self-consistent phonons (a learned potential corrected by r2SCAN, on DFT's structure as the potential relaxed it when warm) predicts that cubic CaF$_6$Pa in Fm$\bar{3}$m has a vibrational contribution to the free energy at 300 K by SCPH with an interatomic potential corrected to the r2SCAN level of -13.6 meV/atom and a σ^A (300 K, SCPH, r²SCAN-corrected ML potential) of 0.293.